Calculations on Al2ZnPdSc4 (#166) with r²SCAN yield an energy above the hull (EAH) of 35 meV per atom, a cohesive energy E_c of 4.16 eV/atom, a DOS at E_F of 0.47 per eV per atom, a bare electronic specific heat coefficient γ of 8.88 mJ/(mol K²) and a mass density of 4.45 g/cc.
Calculations on Al2IrCo (#139) (on the lattice of CoNiAl2) with PBEsol+DMFT yield a Sommerfeld coefficient of 4.728 mJ/(mol K²).
Calculations on Al2Pd3Ti4 (#12) with r²SCAN yield an energy above the hull (EAH) of 14 meV per atom, a cohesive energy E_c of 4.84 eV/atom, a DOS at E_F of 0.60 per eV per atom, a bare electronic specific heat coefficient γ of 12.69 mJ/(mol K²) and a mass density of 6.73 g/cc.
With r²SCAN, we obtain for ZnNi5Y12 (#71) an energy above the hull (EAH) of 14 meV per atom, a cohesive energy E_c of 4.37 eV/atom, a DOS at E_F of 0.95 per eV per atom, a bare electronic specific heat coefficient γ of 40.5 mJ/(mol K²) and a mass density of 5.40 g/cc.
With r²SCAN, we obtain for Pt8PdSr3 (#166) an energy above the hull (EAH) of 37 meV per atom, a cohesive energy E_c of 5.32 eV/atom, a DOS at E_F of 0.60 per eV per atom, a bare electronic specific heat coefficient γ of 17.0 mJ/(mol K²), a mass density of 13.83 g/cc and a ΔH_f (incl. SOC) of -0.717 eV/atom.
With r2SCAN+rVV10, we obtain for SrLa2Se4 (Fd-3m) a phonon entropy at 50 K of 51.8 J/(mol K), a phonon entropy at 100 K of 128.1 J/(mol K), a phonon entropy at 200 K of 233.8 J/(mol K), a phonon entropy at 298 K of 301.0 J/(mol K), a phonon entropy at 600 K of 420.7 J/(mol K) and a phonon entropy at 1000 K of 509.6 J/(mol K).
Calculations on CuNi6Zr2 (#12) with r²SCAN yield an energy above the hull (EAH) of 29 meV per atom, a cohesive energy E_c of 5.16 eV/atom, a DOS at E_F of 0.69 per eV per atom, a bare electronic specific heat coefficient γ of 14.67 mJ/(mol K²) and a mass density of 8.64 g/cc.
With r²SCAN, we obtain for Mg4B6O12S (#217) a phonon entropy at 50 K of 7 J/(mol K), a phonon entropy at 100 K of 41 J/(mol K), a phonon entropy at 200 K of 145 J/(mol K), a phonon entropy at 298 K of 251 J/(mol K), a phonon entropy at 600 K of 531 J/(mol K) and a phonon entropy at 1000 K of 789 J/(mol K).
With r²SCAN, we obtain for Sc3Co2Ga7 (P2/m) an energy above the hull (EAH) of 74 meV per atom, a cohesive energy E_c of 3.93 eV/atom, a DOS at E_F of 0.45 per eV per atom, a bare electronic specific heat coefficient γ of 12.8 mJ/(mol K²) and a mass density of 6.18 g/cc.
Calculations on Zr2MnIr2CuAl2 (P-4m2) with r²SCAN yield an energy above the hull (EAH) of 76 meV per atom, a cohesive energy E_c of 5.71 eV/atom, a DOS at E_F of 0.48 per eV per atom, a bare electronic specific heat coefficient γ of 9.12 mJ/(mol K²), a mass density of 9.74 g/cc and a ΔH_f (incl. SOC) of -0.709 eV/atom.
Calculations on CuFe2Sc6 (#71) with r²SCAN yield an energy above the hull (EAH) of 98 meV per atom, a cohesive energy E_c of 4.18 eV/atom, a DOS at E_F of 1.09 per eV per atom, a bare electronic specific heat coefficient γ of 23.22 mJ/(mol K²) and a mass density of 4.16 g/cc.
Calculations on RhCoFe4Si2 (#115) with r²SCAN yield an energy above the hull (EAH) of 38 meV per atom, a cohesive energy E_c of 5.13 eV/atom, a DOS at E_F of 0.45 per eV per atom, a bare electronic specific heat coefficient γ of 8.56 mJ/(mol K²) and a mass density of 8.04 g/cc.
Calculations on Np3Ag2NaS8 (#160) with r2SCAN+rVV10 yield an energy above the hull (EAH) of 92 meV per atom, a cohesive energy E_c of 4.64 eV/atom, a DOS at E_F of 0.21 per eV per atom, a bare electronic specific heat coefficient γ of 6.9 mJ/(mol K²), a mass density of 5.80 g/cc and a ΔH_f (incl. SOC) of -1.291 eV/atom.
With r2SCAN+rVV10, we obtain for BaCaMgAsP (Cmc21) a phonon entropy at 50 K of 18.5 J/(mol K), a phonon entropy at 100 K of 57.5 J/(mol K), a phonon entropy at 200 K of 123.0 J/(mol K), a phonon entropy at 298 K of 168.0 J/(mol K), a phonon entropy at 600 K of 252.5 J/(mol K) and a phonon entropy at 1000 K of 315.5 J/(mol K).
Calculations on Ru2Sc7Te2 (#44) with r²SCAN yield an energy above the hull (EAH) of 21 meV per atom, a cohesive energy E_c of 4.87 eV/atom, a DOS at E_F of 0.54 per eV per atom, a bare electronic specific heat coefficient γ of 14.1 mJ/(mol K²), a mass density of 5.30 g/cc and a ΔH_f (incl. SOC) of -0.750 eV/atom.
Calculations on SnY2Te (#123) with r2SCAN+rVV10 yield an energy above the hull (EAH) of 19 meV per atom, a cohesive energy E_c of 4.94 eV/atom, a DOS at E_F of 0.24 per eV per atom, a bare electronic specific heat coefficient γ of 2.28 mJ/(mol K²), a mass density of 5.98 g/cc and a ΔH_f (incl. SOC) of -1.279 eV/atom.